formula & symmetry & observed & functional & result \\
\hline
FeH(OH)F2·H2O & C2/m & - & r²SCAN+rVV10 & density 2.75 g/cm3; energy above the convex hull of competing phases 55 meV atom⁻¹; E$_{coh}$ 3.87 eV atom⁻¹ \\
Na3H2 & Pm-3m & - & r2SCAN & density 1.19 g/cm3; energy above the convex hull of competing phases 432 meV atom⁻¹; E$_{coh}$ 1.38 eV atom⁻¹; DOS at E$_{F}$ 0.32 per eV per atom \\
BaPd & Cmcm & - & r2SCAN & density 6.61 g/cm3; energy above the convex hull of competing phases 9 meV atom⁻¹; E$_{coh}$ 3.65 eV atom⁻¹; DOS at E$_{F}$ 0.14 per eV per atom \\
ThCo$_{2}$Si$_{2}$ & No. 139 & - & r2SCAN & density 8.62 g/cm3; energy above the convex hull of competing phases -103 meV atom⁻¹; E$_{coh}$ 5.69 eV atom⁻¹; DOS at E$_{F}$ 0.52 per eV per atom \\
θ-tantalum nitride & - & TaN (hexagonal, P-62m): cohesive energy 7.8 eV per atom (atomization enthalpy at 298 K, thermochemical cycle); TaN (phase not stated): density 13.7 g/cm³ (bulk) & r2SCAN & density 15.03 g/cm3; energy above the convex hull of competing phases 22 meV atom⁻¹; E$_{coh}$ 7.71 eV atom⁻¹; DOS at E$_{F}$ 0.03 per eV per atom \\
CaCu$_{2}$O$_{2}$ & No. 141 & - & r2SCAN & density 5.07 g/cm3; energy above the convex hull of competing phases 70 meV atom⁻¹; E$_{coh}$ 4.65 eV atom⁻¹ \\
Ti3Ru4As & P4/mmm & - & r2SCAN & density 9.15 g/cm3; E$_{coh}$ 5.94 eV atom⁻¹; DOS at E$_{F}$ 0.59 per eV per atom \\
Mn2(OH)3Br & P1 & - & PBE & density 2.94 g/cm3; energy above the convex hull of competing phases 100 meV atom⁻¹; E$_{coh}$ 3.84 eV atom⁻¹ \\
ThSe$_{2}$S & No. 62 & - & r2SCAN & density 6.12 g/cm3; energy above the convex hull of competing phases -3 meV atom⁻¹; E$_{coh}$ 5.16 eV atom⁻¹ \\
Pb2ZnOsO6 & C2/m & - & r2SCAN & density 10.11 g/cm3; energy above the convex hull of competing phases 35 meV atom⁻¹; E$_{coh}$ 4.49 eV atom⁻¹; DOS at E$_{F}$ 0.25 per eV per atom \\
LaAuCd & No. 189 & - & r2SCAN & density 9.84 g/cm3; energy above the convex hull of competing phases -29 meV atom⁻¹; E$_{coh}$ 3.54 eV atom⁻¹; DOS at E$_{F}$ 0.82 per eV per atom \\
Dion–Jacobson RbSr$_{2}$Ta$_{3}$O$_{10}$ & - & - & r2SCAN & density 6.78 g/cm3; E$_{coh}$ 6.72 eV atom⁻¹ \\
CaFe$_{2}$Ge$_{2}$ & No. 12 & - & r2SCAN & density 5.75 g/cm3; E$_{coh}$ 4.14 eV atom⁻¹; DOS at E$_{F}$ 0.457 per eV per atom \\
TbHf$_{2}$B$_{6}$ & No. 191 & - & PBE & density 10.04 g/cm3; energy above the convex hull of competing phases 31 meV atom⁻¹; DOS at E$_{F}$ 0.17 per eV per atom \\
rhombohedral CrMg2O6Ru & R3 & - & r²SCAN+U & density 4.86 g/cm3; energy above the convex hull of competing phases 18 meV atom⁻¹ \\
CsCl-type ScPt & - & - & r2SCAN & density 11.25 g/cm3; E$_{coh}$ 6.16 eV atom⁻¹; DOS at E$_{F}$ 0.54 per eV per atom \\
stannite copper manganese tin sulfide & No. 121 & density 4.343 g/cm³ (tetragonal, X-ray density) & PBE & density 4.31 g/cm3; energy above the convex hull of competing phases 31 meV atom⁻¹; E$_{coh}$ 3.70 eV atom⁻¹; DOS at E$_{F}$ 0.01 per eV per atom \\
VMnNi$_{6}$ & No. 123 & - & r²SCAN+rVV10 & density 8.71 g/cm3; energy above the convex hull of competing phases 32 meV atom⁻¹; E$_{coh}$ 4.92 eV atom⁻¹ \\
CoSn-type iron monostannide & - & - & PBE & density 8.04 g/cm3; energy above the convex hull of competing phases 4 meV atom⁻¹; E$_{coh}$ 4.04 eV atom⁻¹; DOS at E$_{F}$ 0.90 per eV per atom \\
Rb$_{2}$TlCuF$_{6}$ & No. 225 & - & r2SCAN & density 5.37 g/cm3; E$_{coh}$ 3.63 eV atom⁻¹ \\
CsTaSe3 & Cmc21 & - & r²SCAN+rVV10 & density 6.05 g/cm3; E$_{coh}$ 4.62 eV atom⁻¹ \\
Lu2ZnO2I4 & P-4m2 & - & r2SCAN & density 6.32 g/cm3; energy above the convex hull of competing phases 27 meV atom⁻¹; E$_{coh}$ 4.47 eV atom⁻¹ \\
ZnInSnN$_{3}$ & No. 21 & - & r2SCAN & density 6.66 g/cm3; energy above the convex hull of competing phases 20 meV atom⁻¹; E$_{coh}$ 3.66 eV atom⁻¹ \\
Sc2SnTe & P-6m2 & - & r2SCAN & density 5.31 g/cm3; energy above the convex hull of competing phases 49 meV atom⁻¹; E$_{coh}$ 4.40 eV atom⁻¹; DOS at E$_{F}$ 0.29 per eV per atom \\